First-principles data

Within r2SCAN+rVV10 with HSE06 band edges, the I4₁/amd ZrSiO₄(100)/F-43m BAs(111)B heterointerface is found to have a valence band discontinuity ΔEv (positive if higher in ZrSiO₄) of -4.94 eV and a conduction band discontinuity ΔEc (positive if higher in ZrSiO₄) of -0.21 eV.
Within r2SCAN+rVV10 with HSE06 band edges, the Ia-3 Dy₂O₃(110)/P6₃/mmc InSe(0001) heterointerface (remark: 4f levels left out) is found to have a valence band discontinuity ΔEv (positive if higher in Dy₂O₃) of -0.52 eV and a conduction band discontinuity ΔEc (positive if higher in Dy₂O₃) of 3.85 eV.
Within r2SCAN+rVV10 with dielectric-dependent hybrid r2SCAN band edges, the I-42d CuAlSe₂(101)/I-42d AgGaS₂(101) heterointerface (remark: not checked against measurements) is found to have a valence band discontinuity ΔEv (positive if higher in CuAlSe₂) of 0.73 eV and a conduction band discontinuity ΔEc (positive if higher in CuAlSe₂) of 0.64 eV.
the I4/mmm Ca₄Sb₂O(001)/C2/c Y₂MoO₆(100) heterointerface was studied in r2SCAN+rVV10 with HSE06 band edges, where its valence band discontinuity ΔEv (positive if higher in Ca₄Sb₂O) equals 2.57 eV and its conduction band discontinuity ΔEc (positive if higher in Ca₄Sb₂O) equals 0.61 eV.
Within r2SCAN+rVV10 with HSE06 band edges, F-43m AlAs(110) on I-42d CuInSe2(110), fit 2 is found to have a valence band discontinuity ΔEv (positive if higher in AlAs) of -0.357 eV and a conduction band discontinuity ΔEc (positive if higher in AlAs) of 0.882 eV.
the Cc Cu₂SiS₃(010)/Fd-3m Si(100) heterointerface was studied in r2SCAN+rVV10 with HSE06 band edges, where its valence band discontinuity ΔEv (positive if higher in Cu₂SiS₃) equals -0.26 eV and its conduction band discontinuity ΔEc (positive if higher in Cu₂SiS₃) equals 1.13 eV.
P-1 CaGe2O5(010) on P4/nmm SnO(001) was studied in r2SCAN+rVV10 with HSE06 band edges, where its valence band discontinuity ΔEv (positive if higher in CaGe₂O₅) equals -4.52 eV and its conduction band discontinuity ΔEc (positive if higher in CaGe₂O₅) equals -0.09 eV.
Fm-3m Li2O(111) on I-42d CuGaSe2(101) was studied in r2SCAN+rVV10 with HSE06 band edges, where its valence band discontinuity ΔEv (positive if higher in Li₂O) equals -1.39 eV and its conduction band discontinuity ΔEc (positive if higher in Li₂O) equals 3.92 eV.